DFT results

At the SOGGA level, Sr4SbAsBr2 (I-4m2) shows a cell volume V of 527.4 Å³ and a number of atoms in the cell of 16. According to r²SCAN, Zr5Si3H (P6_3/mcm) has a cell volume V (18 atoms) of 312.3 Å³. At the r²SCAN+rVV10 level, ZrSnF6 (Fm-3m) shows a cell volume V of 681.9 Å³ and a number of formula units Z of 4. At the GFN1-xTB (tight binding) level, Al4GaP3As2 (Cm) shows a cell volume V of 433.9 Å³ and a number of atoms in the cell of 20.